Ni₃Pd₄Cu (space group No. 12) by r2SCAN + spin-orbit coupling -> hardness parameter κ 1.44, theoretical maximum energy product 37 kJ/m³, spin magnetization 0.43 T